First-principles data

formula	space group	functional	result
ScNb2B6	P6/mmm	r²SCAN	volume of the conventional unit cell 84.24 Å³; number of atoms in the cell 9
Mg₂Sc₆FeCo₃	I4mm, tetragonal	PBEsol	volume of the conventional unit cell (Z = 2) 415.4 Å³; volume per atom 17.31 Å³
Mn₂IrPt	P4/mmm, tetragonal	r²SCAN	volume of the conventional unit cell (4 atoms) 56.60 Å³; volume per atom 14.15 Å³
ordered Al₀.₅In₀.₅N	P3m1, trigonal	PET-MAD-S 1.6 (machine-learned potential)	unit cell volume 51.49 Å³; number of atoms in the cell 4
YGa₂	Cmcm, orthorhombic	HSE06	unit-cell volume 257.1 Å³; number of formula units Z 4; volume per atom 21.42 Å³
RbCdInCl₆	P312, trigonal	PBEsol	unit cell volume 278.6 Å³; number of atoms in the cell 9
SrTeV₂O₈	C2/m, monoclinic	PBEsol	volume of the unit cell 373.3 Å³; number of formula units Z 2
LuY9Co8Al6	Pm	r²SCAN	unit-cell volume 469.0 Å³; number of formula units Z 1